First-principles data

Task: estimate the r2SCAN result for Li3SnSiO4(BO3) in P21/m.
Answer: first-neighbor distance r(B–O) 1.34 angstrom, first-neighbor distance r(Si–O) 1.61 angstrom, first-neighbor distance r(Li–O) 1.91 angstrom and first-neighbor distance r(Sn–O) 2.02 angstrom

Q: What does r2SCAN+rVV10 give for Ti2CBi in Pmmn?
A: The number of 3d electrons per titanium atom in filled states is 2.8, the centroid of the occupied Ti 3d PDOS (E_F = 0) is -2.50 eV, the number of 2p electrons per carbon atom in filled states is 3.4, the centroid of the occupied C 2p PDOS (E_F = 0) is -3.78 eV, the number of 6s electrons per bismuth atom in filled states is 1.8 and the centroid of the occupied Bi 6s PDOS (E_F = 0) is -11.07 eV.

Q: What does r2SCAN give for LaPtAu2 in C2/c (at 4.5 GPa)?
A: The atomic volume is 21 A^3/atom.

Q: What does r2SCAN+rVV10 give for TlAg2ICl6 in P1?
A: The number of 6s electrons per thallium atom in filled states is 1.1, the mean energy of the filled thallium 6s states measured from the valence band edge is -6.72 eV, the number of 6p electrons per thallium atom in filled states is 1.3, the number of 4d electrons per silver atom in filled states is 9.9, the mean energy of the filled silver 4d states measured from the valence band edge is -1.93 eV and the number of 5p electrons per iodine atom in filled states is 4.7.

Q: What does r2SCAN give for SrCoO6Br in P312 (+1% uniaxial strain along [0001], other dimensions held)?
A: The average nearest-neighbor distance ⟨d_NN⟩ is 1.903 angstrom, the shortest center-to-vertex distance in the O coordination polyhedron is 1.820 angstrom and the longest O bond length in the first coordination shell is 1.874 angstrom.

Task: estimate the r2SCAN result for Y5Pt2Au2 in Cmce.
Answer: ΔH_f -1.0 eV per atom

Q: What does HSE06 with spin–orbit coupling give for the GaAs0.125Sb0.875–In0.6875Ga0.3125As0.6875Sb0.3125 heterointerface on GaAs0.1875Sb0.8125(001)?
A: The electron barrier from the first layer into the second layer is -0.633 eV, the hole barrier from the first layer into the second layer is 0.229 eV, the calculated energy gap of the first layer is 0.594 eV and the calculated energy gap of the second layer is 0.190 eV.

Q: What does r2SCAN give for Ca2IrIn8 in P4/mmm?
A: The R at λ = 450 nm is 72 %, the R at λ = 550 nm is 73 %, the R at λ = 633 nm is 72 % and the R at λ = 650 nm is 72 %.

Task: estimate the r2SCAN shifted to the HSE06 gap result for Cs2RbIrO4 in I-4m2.
Answer: refractive index in the long-wavelength limit 2.01, electronic dielectric constant 4.04, refractive index at 589 nm 2.12, long-wavelength Δn 0.406, Δn(589 nm) 0.550 and direct absorption onset at α = 1 μm⁻¹ 1.91 eV

Q: What does r2SCAN with HSE06 band edges give for the point defect V_O in ordered Sn0.25Ge0.75O2 in Immm (site 4j at 0.5 0 0.31, in the growth that favours it most)?
A: The ΔH_f (E_F = E_VBM + E_g/2) is -0.34 eV.

Task: estimate the r2SCAN result for Zr3CuAl3Ge2 in P-62m.
Answer: principal EFG component V_zz at the Ge site -5.43 ×10²¹ V/m², EFG asymmetry parameter η at the Ge site 0.00, Ge quadrupolar coupling constant C_Q (absolute value) 25.7 MHz and highest nuclear quadrupole resonance frequency of germanium 4.29 MHz

Q: What does AM05, Reuss's bound, as under hydrostatic pressure give for NbSe3 (niobium triselenide) in P21/m?
A: The compression modulus is 3 GPa.

Task: estimate the B3LYP result for C15 TmPt2.
Answer: ΔH_f -1.3 eV per atom

Q: What does r2SCAN give for CeGdAs in I4/mmm?
A: The Ce 5d projected DOS at the Fermi level (states/eV per Ce atom) is 0.52, the Ce 4f projected DOS at the Fermi level (states/eV per Ce atom) is 1.86, the Gd 5d projected DOS at the Fermi level (states/eV per Gd atom) is 0.41, the Gd 4f projected DOS at the Fermi level (states/eV per Gd atom) is 0.027, the As 4s projected DOS at the Fermi level (states/eV per As atom) is 0.006 and the As 4p projected DOS at the Fermi level (states/eV per As atom) is 0.048.

Task: estimate the r2SCAN+rVV10 with HSE06 band edges result for the point defect N_B in hexagonal boron nitride (remark: further charges may be stable; The perfect crystal gains by a distortion that a defect or a carrier set off in another calculation, so it is probably unstable at 0 K, and these numbers are for the undistorted form).
Answer: number of unpaired electrons (q = +2) 0.00, number of unpaired electrons (q = +1) 1 and number of unpaired electrons (q = 0) 0.00

Q: What does rVV10 give for C6H20Cl2N2O10 in C2/c (at 1.5 GPa)?
A: The longest Cl bond length in the first coordination shell is 1.484 angstrom and the volume change is -5.720 %.

Task: estimate the r2SCAN+rVV10 result for GeAsSe glass (atomic ratio Ge:As:Se = 25:31:44) (remark: a learned potential made the glass; this method failed its lab check; its conductivities tend to be low).
Answer: thermal conductivity at 100 K from Allen-Feldman theory 0.142 W/m·K, thermal conductivity at 150 K from Allen-Feldman theory 0.152 W/m·K, thermal conductivity at 200 K from Allen-Feldman theory 0.157 W/m·K, thermal conductivity at 250 K from Allen-Feldman theory 0.159 W/m·K, thermal conductivity at 400 K from Allen-Feldman theory 0.161 W/m·K and thermal conductivity at 500 K from Allen-Feldman theory 0.162 W/m·K

Q: What does r2SCAN+rVV10 give for Gd2H2ICl3 in P3m1?
A: The E_above_hull is 10 meV per atom, the cohesive energy (E_coh) is 4.23 eV per atom, the mass density is 5.25 g/cm^3 and the heat of formation with spin-orbit effects included is -1.896 eV per atom.

Task: estimate the r2SCAN result for PtZn2Ga in P63/mmc.
Answer: ΔH_f -0.5 eV per atom

Q: What does r2SCAN give for the (O_i–V_Si) defect complex in zinc-blende Si0.5Ge0.5 in F-43m (an ordered alloy) (remark: v_Si–O_i(-1) can rearrange into a lower defect)?
A: The pair binding energy (energy cost of separating the pair) for (V_Si–O_i)^1- from V_Si^1- + O_i^0 is 1.01 eV.

Task: estimate the r2SCAN with spin–orbit coupling result for BaLaCuSe3 in Cmcm.
Answer: SOC-induced split-off energy of the valence band 0.16 eV, VB spin splitting 0.00 meV, valence-band linear Rashba/Dresselhaus spin-splitting coefficient 0.00 eV Å, conduction band spin-splitting energy 0.00 meV and SOC-induced spin-splitting parameter α (conduction band) 0.00 eV Å

Q: What does r2SCAN with HSE06's shift give for amorphous As39Ge19S42 (remark: a learned potential made the glass)?
A: The refractive index at 1550 nm is 2.776.

Q: What does r2SCAN+rVV10 with HSE06 band edges give for monoclinic TaAs2 (20-1) on hexagonal Sc2O2S (0001) (remark: this method failed a lab check: a barrier's change between two metals on one substrate)?
A: The electron barrier height is 1.01 eV and the hole barrier height is 2.23 eV.

Task: estimate the r2SCAN result for Zr2TaFe in P4mm.
Answer: ⟨μ_spin(Fe)⟩ including induced moments 1.32 μ_B

Q: What does HSE06 with spin–orbit coupling give for holes in Cu2ZnSnTe2Se2 in C2?
A: The maximum S²σ/τ at room temperature for abs(S) ≥ 100 μV/K is 4.9 ×10¹⁰ W/(m K² s) and the maximum S²σ/τ at 600 K for abs(S) ≥ 100 μV/K is 20 ×10¹⁰ W/(m K² s).

Task: estimate the r2SCAN result for TiPtIn in P-62m.
Answer: Ti 3d projected DOS at the Fermi level (states/eV per Ti atom) 0.36, Pt 5d projected DOS at the Fermi level (states/eV per Pt atom) 0.14, In 5s projected DOS at the Fermi level (states/eV per In atom) 0.007 and In 5p projected DOS at the Fermi level (states/eV per In atom) 0.054

Task: estimate the r2SCAN+U result for CrF2 in P21/c.
Answer: effective mass of electrons 3.10 mₑ

Task: estimate the r2SCAN result for Mg2Pt4Al3 in Cmce.
Answer: worst-axis resistivity scaling figure of merit ρ_0 × λ 21.4 ×10⁻¹⁶ Ω m²

Task: estimate the r2SCAN with spin–orbit coupling result for electron carriers in C3H8CaNO7P in P21.
Answer: Seebeck coefficient at room temperature and a carrier concentration of 1e+18 cm⁻³ -642 μV/K, Seebeck coefficient at room temperature and a carrier concentration of 1e+19 cm⁻³ -444 μV/K, Seebeck coefficient at room temperature and a carrier concentration of 1e+20 cm⁻³ -249 μV/K and Seebeck coefficient at room temperature and a carrier concentration of 1e+21 cm⁻³ -85 μV/K

Task: estimate the isotropic Eliashberg theory in r2SCAN result for Tm4S3 in R-3m.
Answer: isotropic Eliashberg T_c (r2SCAN) 0.2 K

Q: What does PBEsol give for YHO2 in P21/m?
A: The mass density is 4.683 g/cm^3, the average nearest-neighbor distance ⟨d_NN⟩ is 1.613 angstrom, the cell length a is 4.276 angstrom, the b-axis lattice constant is 3.609 angstrom, the cell parameter along the c axis is 5.923 angstrom and the conventional-cell β is 108.9 degrees.

Q: What does mBEEF give for ScRuC2 in P4/nmm?
A: The ΔH_f is -0.1 eV per atom.